WZnPb2O6 in I4/m
functional: r²SCAN
unit-cell volume: 256.4 Å³
number of atoms in the cell: 20
volume per atom: 12.82 Å³

fcc Ti
functional: AM05
cell volume V (4 atoms): 66.79 Å³

BiPd12Y3 in P4/mmm
functional: r²SCAN
cell volume: 274.7 Å³
number of atoms in the cell: 16

Sr3Ir2S7 in C2/m
functional: PET-OMat-S (machine-learned potential)
unit cell volume: 530.9 Å³
number of atoms in the cell: 24
volume per atom: 22.12 Å³

CdPd2Sc in Fm-3m
functional: MS2
cell volume V (Z = 4): 272.1 Å³

ThN2H2 in P21/m
functional: r2SCAN+rVV10
cell volume V: 240.0 Å³
number of formula units Z: 4

HgCd3S4 in Cm
functional: PBE
cell volume: 423.4 Å³
number of atoms in the cell: 16

Pd4NiSe8 in R-3m
functional: r²SCAN
unit cell volume (hexagonal axes): 829.1 Å³
number of formula units Z: 3
volume per atom: 21.26 Å³

GeBiIn3Te7 in P3m1
functional: LDA
volume of the conventional unit cell (Z = 1): 351.4 Å³

monoclinic ZrO2 in P21/c
functional: r²SCAN
unit-cell volume: 141.6 Å³
number of formula units Z: 4
volume per atom: 11.80 Å³

SnHfS4 in P3m1
functional: r2SCAN+rVV10
unit cell volume: 136.9 Å³
number of formula units Z: 1
volume per atom: 22.81 Å³

SnSiO4 in F-43m
functional: OFR2
conventional cell volume (24 atoms): 537.6 Å³

Cu2MgSrSi2 in P-3m1
functional: HSE06
unit cell volume (6 atoms): 110.9 Å³
volume per atom: 18.49 Å³

pyrargyrite Ag3SbS3 in R3c
functional: r2SCAN+rVV10
unit cell volume (hexagonal axes, Z = 6): 920.2 Å³

Y5TaWO12 in P-1
functional: r²SCAN
cell volume V (38 atoms): 503.5 Å³

SnGeO4 in Pmmm
functional: r2SCAN+D3(BJ)-ATM
unit cell volume: 128.5 Å³
number of atoms in the cell: 12
volume per atom: 10.71 Å³

anti-Ruddlesden–Popper Ba4As2O in I4/mmm
functional: LDA
cell volume: 436.0 Å³
number of formula units Z: 2

PtNi5 in P4/mmm
functional: MACE-MPA-0 (machine-learned potential)
unit-cell volume (Z = 1): 71.20 Å³

Sn2CaSb2 in P-3m1
functional: PBEsol
volume of the conventional unit cell: 154.7 Å³
number of formula units Z: 1
volume per atom: 30.95 Å³

Al3NiRhIr in P4mm
functional: MACE-MPA-0 (machine-learned potential)
unit cell volume: 78.44 Å³
number of atoms in the cell: 6

TlSbCl4 in P21/c
functional: r2SCAN+rVV10
volume of the conventional unit cell: 675.4 Å³
number of atoms in the cell: 24

W3Ta5 in Im-3m
functional: PBE
cell volume (16 atoms): 276.7 Å³

Sn3As2Se5S in P1
functional: r²SCAN
volume of the conventional unit cell (11 atoms): 309.1 Å³

hcp Hf in P63/mmc
functional: PBEsol
cell volume (2 atoms): 43.03 Å³

BaKAs in P-62m
functional: MS-B86bl
conventional cell volume: 328.0 Å³
number of atoms in the cell: 9
volume per atom: 36.44 Å³

CrS2 in Pnnm
functional: PBE
unit-cell volume (6 atoms): 96.78 Å³

Sn2Pb3Se5 in Immm
functional: PBEsol
unit cell volume (20 atoms): 551.2 Å³

Al2Ga2P3N in R3m
functional: mBEEF
volume of the unit cell (hexagonal axes): 424.6 Å³
number of atoms in the cell: 24
volume per atom: 17.69 Å³

Nb3Ta3S8 in Pm
functional: PBEsol
cell volume: 261.6 Å³
number of formula units Z: 1
volume per atom: 18.68 Å³

AlAuMnO4 in P2/c
functional: r2SCAN+U
cell volume V (14 atoms): 171.6 Å³

Hg4CdS2Se3 in R3m
functional: r2SCAN50
unit cell volume (hexagonal axes): 809.9 Å³
number of atoms in the cell: 30

BiMgCs in P4/nmm
functional: PBEsol
conventional cell volume (6 atoms): 224.2 Å³
volume per atom: 37.36 Å³